First-principles data

Compound & Symmetry & Case & experimental value & Theory & Remark & Result \\
\hline
orthorhombic sodium niobate & Pna2_1 & - & - & r²SCAN & - & highest phonon frequency 915 cm-1; mean phonon frequency 330 cm-1; Debye temperature of the mean phonon frequency 634 K; widest phonon gap 174 cm-1; zero point energy 61.4 meV/atom; isochoric specific heat at 298 K 0.604 J/(g K) \\
rhombohedral Mg3Sc2O6 & R3m & - & - & GGA-PBEsol & - & static dielectric constant 14.3 \\
chalcopyrite cadmium germanium arsenide & - & - & C33 83.4 GPa (tetragonal, single crystal, 298 K), C44 43.2 GPa (single crystal), C66 42.3 GPa (single crystal) & PBE+D3 & - & elastic constant C33 75.7 GPa; elastic constant C44 38.0 GPa; elastic constant C66 36.1 GPa \\
rhombohedral HgInAsSe & R3m & - & - & HSE & - & calculated band gap 0.20 eV \\
tetragonal Tl2CdGeS4 & I-42m & - & - & r2SCAN+rVV10 shifted to the HSE06 gap & - & calculated onset above band gap 1.13 eV; onset of direct absorption at 10 per μm 2.92 eV; direct absorption at 589 nm 0.066 per μm; efficiency of an ideal solar cell 0.5 μm thick by direct absorption 6.7 % \\
cubic Y6In2ON & Fm-3m & - & - & r²SCAN & - & nearest neighbours (Y–N) 2.37 Å; nearest neighbours (Y–O) 2.42 Å; nearest neighbours (Y–In) 3.39 Å \\
orthorhombic SbAsS3 & Pnma & - & - & G₀W₀@r2SCAN (with r2SCAN's spin-orbit coupling added) & - & calculated least direct gap by G0W0 with spin-orbit coupling 1.41 eV; calculated excess of the least direct gap over the band gap by G0W0 with spin-orbit coupling 0.00 eV \\
BaVOF4 & Pca21 & - & - & r2SCAN+U & - & formation energy -3.51 eV per atom \\
tetragonal Zr8CoNi2 & I4/mmm & - & - & r²SCAN & - & largest spin moment within a sphere 1.10 μB \\
tetragonal KFePdF6 & I4/mmm & - & - & r2SCAN+U & - & formation energy -2.35 eV per atom \\
rhombohedral CoNi4 & R-3m & - & - & r²SCAN & - & rms displacement at 298 K (Co, c) 0.065 Å; rms displacement at 298 K (Co, perpendicular to c) 0.068 Å; rms displacement at 298 K (Ni, c) 0.066 Å; rms displacement at 298 K (Ni, perpendicular to c) 0.066 Å \\
tetragonal ScVAu4 & P4/mmm & - & - & r²SCAN & - & volume 17.5 Å³ per atom \\
orthorhombic Sc6Ir5Ge & Immm & - & - & r²SCAN & - & states at the Fermi level per eV per atom of its element (Sc 3d) 0.12; states at the Fermi level per eV per atom of its element (Ir 5d) 0.32; states at the Fermi level per eV per atom of its element (Ge 4s) 0.087; states at the Fermi level per eV per atom of its element (Ge 4p) 0.26 \\
monoclinic IGZO & P2/m & Mg dopant on a Zn site adjacent to an In vacancy, ordered alloy & - & PBE0 & the host may rearrange around Mg_Zn–v_In(0); Mg_Zn–v_In can rearrange into a lower defect; the host may rearrange around v_In(0) & binding energy (positive if they attract) (Mg_Zn(0) + v_In(0) → Mg_Zn–v_In(0)) -0.25 eV \\
(100)-oriented cubic Ag3TaS4 surface & P-43m & - & - & r²SCAN & - & surface energy 0.33 J/m² \\
monoclinic PtIn3Ga & C2/m & - & - & r²SCAN & - & field gradient Vzz (Ga) 8.84 ×10²¹ V/m²; field gradient's asymmetry (Ga) 0.17; quadrupole coupling size (Ga) 36.5 MHz; highest NQR line (Ga) 18.4 MHz \\
Cd3ZnSe4 & I-42m & - & - & optPBE-vdW & - & formation energy -0.63 eV per atom \\
tetragonal SrZn2SiAs & I4mm & - & - & SG4 & - & volume 19.6 Å³ per atom \\
cubic cobalt sulfarsenide & P2_13 & 300 K & - & r²SCAN & - & frequency below which heat is carried in 100 nm grains (50%) 124 cm-1; frequency below which heat is carried in 100 nm grains (90%) 211 cm-1 \\
Na2LiAsBr6 & R3 & - & - & r2SCAN+rVV10 shifted to the HSE06 gap & - & onset of direct absorption at 1 per μm 4.08 eV; calculated onset above band gap 0.07 eV; onset of direct absorption at 10 per μm 4.08 eV; direct absorption at 589 nm 0.00 per μm; efficiency of an ideal solar cell 0.5 μm thick by direct absorption 0.0 % \\
orthorhombic Zn3CrN4 & Pmn2_1 & - & - & r²SCAN & - & shear modulus 68.8 GPa; Young's modulus 182 GPa; Poisson ratio 0.32; density 5.60 g/cm³; hydrostatic bulk modulus 169 GPa; universal anisotropy index 0.14 \\
orthorhombic ScHfGa4 & Immm & - & - & r²SCAN & - & field gradient Vzz (Sc) -2.82 ×10²¹ V/m²; field gradient's asymmetry (Sc) 0.45; quadrupole coupling size (Sc) 15.0 MHz; highest NQR line (Sc) 3.14 MHz; field gradient Vzz (Hf) -13.4 ×10²¹ V/m²; field gradient's asymmetry (Hf) 0.42 \\
Ti2Ag & I4/mmm & -1.5% uniaxial strain along [001] & - & r²SCAN & - & lowest optical phonon at the zone centre (negative if imaginary) 133.4 cm⁻¹ \\
trigonal KNaWF6 & P-31c & - & - & r2SCAN+U shifted to the HSE06 gap & - & calculated onset above band gap 4.04 eV; onset of direct absorption at 10 per μm 6.46 eV; direct absorption at 589 nm 0.013 per μm; efficiency of an ideal solar cell 0.5 μm thick by direct absorption 0.2 % \\